{"formula": "FeHfP", "sg": "Pnma, orthorhombic", "xc": "r²SCAN", "maximum spin moment within an atomic sphere [μB]": 2.13, "average spin splitting in the highest 1 eV of occupied states [eV]": 0.080, "mean spin splitting ⟨ΔEs⟩ of the empty bands (lowest 1 eV) [eV]": 0.055}
{"formula": "Br4Cl2K2W", "sg": "C2/m, monoclinic", "xc": "r²SCAN+U+rVV10", "maximum spin moment within an atomic sphere [μB]": 1.26}
{"formula": "CaGa2MoO6", "sg": "C2/c, monoclinic", "xc": "r²SCAN+U", "maximum spin moment within an atomic sphere [μB]": 1.10}
{"formula": "Cu2Hf3Ru", "sg": "P4/mmm, tetragonal", "xc": "r²SCAN", "maximum spin moment within an atomic sphere [μB]": 0.29}
{"formula": "cobalt monosulfide", "sg": "P4/m, tetragonal", "xc": "r²SCAN", "maximum spin moment within an atomic sphere [μB]": 2.05, "min E(other magnetic orders) − min E(altermagnetic orders) [meV per magnetic atom]": -27}